Calculated properties

With DFT-PBE, we obtain for barium calcium telluride (BaCaTe4) (P4/nbm) a volume of the unit cell of 425.0 Å³ and a number of formula units Z of 2.
With DFT-PBEsol, we obtain for NaBiHf2O6 (P4/mmm) a volume of the conventional unit cell of 134.1 Å³, a number of atoms in the cell of 10 and a volume per atom of 13.41 Å³.
Calculations on the Ca-Au-Cd compound CaAu2Cd (Fm-3m) with optB88-vdW yield a conventional cell volume of 343.6 Å³ and a number of atoms in the cell of 16.
Calculations on the Pd-Sn compound PdSn (Cmcm) with DFT-r2SCAN yield a unit-cell volume of 152.1 Å³ and a number of atoms in the cell of 8.
Calculations on Ru4NbC3N2 (R-3m) with DFT-PBEsol yield a cell volume (hexagonal axes, Z = 3) of 304.7 Å³ and a volume per atom of 10.16 Å³.
With DFT-r2SCAN, we obtain for the Ir-Cu compound Ir7Cu (Fm-3m) a conventional cell volume (Z = 4) of 447.3 Å³ and a volume per atom of 13.98 Å³.
Calculations on KNaTiO3 (C2/c) with DFT-r2SCAN yield a unit cell volume (Z = 4) of 341.5 Å³ and a volume per atom of 14.23 Å³.
With DFT-PBEsol, we obtain for Zr2Mo2CrC5 (R3m) a volume of the conventional unit cell (hexagonal axes, Z = 3) of 321.1 Å³.
Calculations on MoPd2Si3 (Pmc21) with DFT-PBEsol yield a cell volume of 172.3 Å³ and a number of formula units Z of 2.
Calculations on the W-Ru compound WRu3 (I4/mmm) with r²SCAN+SOC yield a volume of the conventional unit cell (Z = 2) of 112.9 Å³ and a volume per atom of 14.11 Å³.
Calculations on Zr2Nb2Fe4AsP3 (Pm) with DFT-PBEsol yield a unit cell volume of 159.1 Å³ and a number of atoms in the cell of 12.
Calculations on ZnSb2SeSCl2 (Cm) with DFT-PBEsol yield a unit cell volume (14 atoms) of 354.8 Å³.
With r²SCAN+U, we obtain for infinite-layer SrFeO2 (P4/mmm) a unit cell volume of 55.48 Å³ and a number of atoms in the cell of 4.
With DFT-r2SCAN, we obtain for CaHfSb (P4/nmm) a unit-cell volume of 157.0 Å³ and a number of atoms in the cell of 6.
Calculations on the Mo-Ru compound MoRu7 (P-6m2) with BEEF-vdW yield a volume of the unit cell of 113.2 Å³ and a number of atoms in the cell of 8.
With DFT-PBEsol, we obtain for potassium gold oxide (KAuO2) (Cmcm) a cell volume (Z = 4) of 307.4 Å³.
Calculations on the Ca-Cu-Zn compound CaCuZn (Pmma) with DFT-r2SCAN yield a volume of the unit cell of 123.4 Å³ and a number of atoms in the cell of 6.
With DFT-r2SCAN, we obtain for ruthenium zinc silicide (Ru4ZnSi3) (P4/mmm) a unit cell volume (8 atoms) of 100.0 Å³.
With DFT-PBE, we obtain for the La-Ni-Pb compound La12Ni6Pb (Im-3) a cell volume V of 1081 Å³ and a number of atoms in the cell of 38.
With DFT-PBEsol, we obtain for Y3Ga2SiGe (Cm) a cell volume V (Z = 2) of 296.4 Å³ and a volume per atom of 21.17 Å³.
Calculations on Ga5P4Sb (Cm) with HSEsol yield a cell volume (20 atoms) of 426.6 Å³.
With r²SCAN+rVV10, we obtain for barium magnesium telluride (BaMgTe2) (R-3m) a unit cell volume (hexagonal axes, Z = 3) of 406.7 Å³ and a volume per atom of 33.89 Å³.
Calculations on LaV3O9 (P21/m) with DFT-r2SCAN yield a volume of the conventional unit cell of 345.5 Å³ and a number of atoms in the cell of 26.
Calculations on Zr10CoPd10Pb9Bi (Pmm2) with DFT-r2SCAN yield a cell volume V (Z = 1) of 674.9 Å³.
Calculations on tin zinc selenide (Sn5ZnSe6) (R3) with DFT-PBE yield a volume of the unit cell (hexagonal axes, Z = 3) of 1189 Å³ and a volume per atom of 33.02 Å³.
Calculations on LaLuAg2Cu2Zn6 (Imm2) with DFT-PBEsol yield a cell volume V of 403.9 Å³, a number of formula units Z of 2 and a volume per atom of 16.83 Å³.
Calculations on NaRhSSe (R3m) with DFT-PBEsol yield a volume of the unit cell (hexagonal axes, Z = 3) of 229.4 Å³.
Calculations on tin oxide (SnO) (Pmn21) with r²SCAN+rVV10 yield a cell volume (Z = 2) of 76.09 Å³.
With DFT-r2SCAN, we obtain for the Ni-Al compound Ni5Al (Pmmn) a unit cell volume (Z = 2) of 129.7 Å³.
Calculations on scandium selenide (Sc2Se3) (P-3m1) with r²SCAN+D3(BJ) yield a unit cell volume of 121.8 Å³, a number of formula units Z of 1 and a volume per atom of 24.37 Å³.
Calculations on the Mn-Pt-Ni compound MnPt2Ni9 (P-3m1) with MACE-MPA-0 (machine-learned potential) yield a unit cell volume (Z = 1) of 143.8 Å³ and a volume per atom of 11.98 Å³.
With DFT-r2SCAN, we obtain for calcium manganese germanide (CaMn4Ge6) (I-42m) (remark: doubtful) a volume of the unit cell of 370.0 Å³ and a number of atoms in the cell of 22.